Simulation summary

According to r²SCAN+rVV10, cubic Rb₂GeBr₆ [#225] has a net magnetic moment of 0.00 μB/atom.